Simulation summary

Calculations on YAm3N4 [Cmmm, no. 65] with r²SCAN yield a mean atomic volume of 15.4 A^3/atom. Calculations on NaLiSrSiO4 [I-4, no. 82] with AM05 yield a theoretical band-gap energy of 4.60 eV. Calculations on SrCuBi [P6_3/mmc, no. 194] with r²SCAN with spin–orbit coupling (remark: The undoped crystal's own electrons and holes change the coefficient by 10 μV/K or more up to 10¹⁹ per cm³ at 300 K, up to 10²⁰ at 600 K and up to 10²⁰ at 900 K, and the second set's often at heavier doping and lower temperature too. Those values, of which some even have their sign reversed, hang on the overlap, and on giving electrons and holes the same relaxation time. r2SCAN can close a real gap) yield an intrinsic Seebeck coefficient at room temperature of -29 μV/K, an intrinsic Seebeck coefficient at 600 K of -23 μV/K and an intrinsic Seebeck coefficient at 900 K of -21 μV/K. With r²SCAN, we obtain for LaZr2Zn [P4mm, no. 99] a V_zz(La) of -20.4 ×10²¹ V/m², an asymmetry parameter of the electric field gradient at La of 0.00, an absolute value of the nuclear quadrupole coupling constant of lanthanum of 102 MHz, a highest pure quadrupole resonance frequency of lanthanum of 21.8 MHz, a V_zz(Zn) of -1.92 ×10²¹ V/m² and an asymmetry parameter of the electric field gradient at Zn of 0.00. Calculations on the molybdenum 3d core state in CaMoO4 [C2/m, no. 12] (reference: molybdenum, in space group 229) with r²SCAN yield a core-level binding energy referenced to the VBM of 229.68 eV, a ΔBE of 1.78 eV, an initial-state core-level shift of -0.64 eV and a screening correction to the initial-state core-level shift of 2.42 eV. With r²SCAN, we obtain for Sc5PdZn4 [P4/mmm, no. 123] a product of resistivity and electron mean free path along the least favourable axis of 16.6 ×10⁻¹⁶ Ω m². Calculations on electrons as charge carriers in SrTe3O8 [P4_2/m, no. 84] with HSE06 with spin–orbit coupling yield a highest power factor normalised by the relaxation time at room temperature of 11 ×10¹⁰ W/(m K² s), a highest power factor normalised by the relaxation time at 600 K of 31 ×10¹⁰ W/(m K² s) and a highest power factor normalised by the relaxation time at 900 K of 52 ×10¹⁰ W/(m K² s). Calculations on MgRu2O6 [P321, no. 150] (at a temperature of 300 K) with r²SCAN yield a κ_L along a in a single 100 nm grain of 7.8 W/(m K), a phonon thermal conductivity in the b direction inside one 100 nm grain of 7.8 W/(m K) and a c-axis lattice thermal conductivity of a single 100 nm grain of 11 W/(m K). With r²SCAN+U, we obtain for La5Mo2O12 [P1, no. 1] a band-gap shift per unit pressure of -5.5 meV/GPa, a theoretical dE_g/d ln V of 0.74 eV, a theoretical a_V (lowest direct gap) of 0.67 eV, a d ln M/d ln V of 0.87 and a bulk modulus of elasticity of 135 GPa. Calculations on p-type carriers in MgAs4 [P4_12_12, no. 92] with HSE06 with spin–orbit coupling yield a highest power factor normalised by the relaxation time at room temperature of 16 ×10¹⁰ W/(m K² s), a highest power factor normalised by the relaxation time at 600 K of 32 ×10¹⁰ W/(m K² s) and a highest power factor normalised by the relaxation time at 900 K of 41 ×10¹⁰ W/(m K² s). With HSE, we obtain for NaYIn2Cl6 [R3, no. 146] a ΔE_f of -1.76 eV atom⁻¹. Calculations on an arsenic-on-yttrium substitution in a-Y2O3 with HSE (remark: this method missed its lab check; a learned potential made the glass; often inside a band) yield a SD of vertical charge transition level from E_VBM across defect sites (q: 0 → +1) of 0.05 eV. With r²SCAN+U, we obtain for Mn2ThO6 [C2/m, no. 12] a mean atomic volume of 12.2 A^3/atom. With HSE06+D3(BJ), we obtain for PF3 [Ama2, no. 40] (at 2 GPa) a lowest optical-branch frequency at the BZ center (negative for an imaginary mode) of 58.84 cm⁻¹. Calculations on CoAg2SnTe4 [I-42m, no. 121] with r²SCAN (remark: not the ground state) yield a ρ of 5.964 g/cm^3, a nearest-neighbor distance averaged over all atoms of 2.666 angstrom, a length of lattice vector a of 6.227 angstrom, a lattice constant c of 12.98 angstrom and a mean distance between the cobalt site and the 4 closest atoms of 2.594 angstrom. Calculations on Nd4NiMn3O12 [P-1, no. 2] with r²SCAN+U yield a ΔE_f of -2.88 eV atom⁻¹. Calculations on CaCrO4(100) (I4_1/amd) deposited on Ba2ZnAs2(010) (Ibam) with r²SCAN+rVV10 with HSE06 band edges yield an E_v(CaCrO4) - E_v(Ba2ZnAs2) of -3.25 eV and an E_c(CaCrO4) - E_c(Ba2ZnAs2) of -0.81 eV. With r²SCAN, we obtain for TaCo3Ga2 [P4/mmm, no. 123] a net magnetic moment μ of 0.00 μB per atom. Calculations on BaVS3 [Cc] with HSE yield an optical dielectric constant of 6.50, an optical index n of 2.55, an optical anisotropy Δn of 0.366, a R (below E_g) of 0.190 and an electronic polarizability volume of 18.3 Å³ per formula unit. Calculations on Pb2Nb2O7 [C2/m] with G0W0+BSE yield a binding energy E_bind of the lowest momentum-direct exciton of 0.504 eV, an energy of the first bright exciton of 3.982 eV and an index of refraction at 589 nm (excitons included) of 2.365. With r²SCAN, we obtain for PdF2 [Pa-3] a lattice vibrational free energy at 50 K of 45 meV/atom, a lattice vibrational free energy at 100 K of 43 meV/atom, a lattice vibrational free energy at 200 K of 30 meV/atom, a lattice vibrational free energy at 298 K of 8 meV/atom, a lattice vibrational free energy at 600 K of -101 meV/atom and a lattice vibrational free energy at 1000 K of -303 meV/atom. Calculations on Nb10Ge6N [P-31m, no. 162] with r²SCAN yield an energy width ΔE of the hyperbolic window of 0.00 eV and a mean interband ε″ (800–2500 nm) of 46. With r²SCANh, we obtain for Pb4ZrTi3O12 [I4mm, no. 107] (remark: without LO-TO splitting) an ω_max(Γ) of 850 cm⁻¹. Calculations on In2Ga2As2PSb [Cmm2, no. 35] with rVV10 (remark: doubtful: it includes the strain energy of another functional's geometry) yield a ΔH_mix relative to In2Ga2P3Sb (Cmm2) and In2Ga2As3Sb (Cmm2) of 3.544 meV/atom.